Calculated properties

CaCu₄Zn in F4̄3m, cubic by r²SCAN -> Ca 3d contribution to N(E_F) in states per eV per Ca atom 0.84, Cu 3d contribution to N(E_F) in states per eV per Cu atom 0.16, Zn 3d contribution to N(E_F) in states per eV per Zn atom 0.003
Sc₂Pt₃Si₂ in Pbam, orthorhombic by r²SCAN -> Sc 3d contribution to N(E_F) in states per eV per Sc atom 0.25, Pt 5d contribution to N(E_F) in states per eV per Pt atom 0.090, Si 3p contribution to N(E_F) in states per eV per Si atom 0.13